Simulation summary

## TaInS2 (P-6m2), +1.2% uniaxial strain along [0001]
WC results
volume: 20.6 Å³/atom